DFT results

MACE-MPA-0 (machine-learned potential) gives A15 Ta$_{3}$Sn a unit-cell volume (Z = 2) of 148.7 Å³.